First-principles data

* Mg₆TeS₄Se (Cm): DFT-r2SCAN unit-cell volume (24 atoms) 595.9 Å³, volume per atom 24.83 Å³